Calculated properties

## CoTcO5 [C2/c]
r²SCAN+U results
magnetic moment: 0.0 μB/atom